{"compound": "Ni2AgCuIn2", "space_group": "P3m1", "method": "r²SCAN+rVV10", "conventional cell volume [Å³]": 89.09, "number of formula units Z": 1}
{"compound": "TiZr5Hf2C4N4", "space_group": "C2/m, No. 12", "method": "PET-OMat-S (machine-learned potential)", "conventional cell volume [Å³]": 390.2, "number of formula units Z": 2}
{"compound": "CuNaSiF6", "space_group": "P-31c, No. 163", "method": "DFT-r2SCAN", "conventional cell volume [Å³]": 217.8, "number of formula units Z": 2}
{"compound": "strontium silver lead sulfide SrAg2PbS4", "space_group": "I-42m, No. 121", "method": "DFT-PBEsol", "conventional cell volume (16 atoms) [Å³]": 363.4}
{"compound": "α-Ga2O3", "space_group": "R-3c", "method": "SevenNet-l3i5 (machine-learned potential)", "conventional cell volume (hexagonal axes) [Å³]": 302.0, "number of atoms in the cell": 30}
{"compound": "AlIn2P2As", "space_group": "Imm2, No. 44", "method": "DFT (LDA)", "conventional cell volume [Å³]": 287.2, "number of atoms in the cell": 12}
{"compound": "strontium gold silicide SrAuSi3", "space_group": "I4mm, No. 107", "method": "revTPSS", "conventional cell volume (Z = 2) [Å³]": 190.6}
{"compound": "Ti2CSe", "space_group": "P63/mmc", "method": "DFT-r2SCAN", "conventional cell volume [Å³]": 107.4, "number of formula units Z": 2}
{"compound": "LuGeSe3", "space_group": "P21/c", "method": "r²SCAN+D4", "conventional cell volume (20 atoms) [Å³]": 446.4}
{"compound": "O'3-sodium nickel oxide", "method": "r²SCAN+U", "conventional cell volume (Z = 2) [Å³]": 78.00}
{"compound": "lead indium telluride PbIn2Te4", "space_group": "R-3m, No. 166", "method": "HSE06+D3", "conventional cell volume (hexagonal axes, Z = 3) [Å³]": 738.6}
{"compound": "tantalum molybdenum tungsten nitride Ta2MoWN2", "space_group": "P21/m, No. 11", "method": "SevenNet-0 (machine-learned potential)", "conventional cell volume (12 atoms) [Å³]": 151.4}
{"compound": "CdAgCuGeS3Se", "space_group": "P1, No. 1", "method": "DFT-HSE06", "conventional cell volume [Å³]": 179.0, "number of atoms in the cell": 8}
{"compound": "cubic barium ruthenate", "method": "DFT-PBEsol", "remark": "doubtful", "conventional cell volume (Z = 1) [Å³]": 63.14}
{"compound": "Ca2SeTe", "space_group": "R-3m, No. 166", "method": "DFT-PBEsol", "conventional cell volume (hexagonal axes) [Å³]": 337.2, "number of formula units Z": 3, "volume per atom [Å³]": 28.10}
{"compound": "yttrium sulfide (Y2S3)", "space_group": "Pnma, No. 62", "method": "DFT-HSE06", "conventional cell volume (Z = 4) [Å³]": 429.0}
{"compound": "CuAgSc2S3Te", "space_group": "Cm", "method": "DFT-PBEsol", "conventional cell volume (16 atoms) [Å³]": 375.8}
{"compound": "intermetallic HfHg2", "space_group": "Fd-3m, No. 227", "method": "PET-OMat-S (machine-learned potential)", "conventional cell volume (Z = 8) [Å³]": 523.5}
{"compound": "ordered PdGe0.25Si0.75", "space_group": "P21, No. 4", "method": "PET-OMat-S (machine-learned potential)", "conventional cell volume (16 atoms) [Å³]": 247.2}
{"compound": "B11 TiAg", "space_group": "P4/nmm", "method": "DFT-PBEsol", "conventional cell volume [Å³]": 65.67, "number of atoms in the cell": 4}
{"compound": "VPd2Au", "space_group": "P4/mmm", "method": "DFT-HSE06", "conventional cell volume (4 atoms) [Å³]": 59.95}
{"compound": "chalcopyrite GaAlAs2", "space_group": "I-42d", "method": "GFN1-xTB (tight binding)", "conventional cell volume [Å³]": 365.1, "number of formula units Z": 4, "volume per atom [Å³]": 22.82}
{"compound": "sodium scandium tetrafluoride (NaScF4)", "space_group": "R-3m, No. 166", "method": "SevenNet-0 (machine-learned potential)", "conventional cell volume (hexagonal axes, Z = 3) [Å³]": 228.6}
{"compound": "GaIn4Mg10Na5Te20", "space_group": "Pmn21, No. 31", "method": "r²SCAN+rVV10", "conventional cell volume [Å³]": 2814, "number of formula units Z": 2}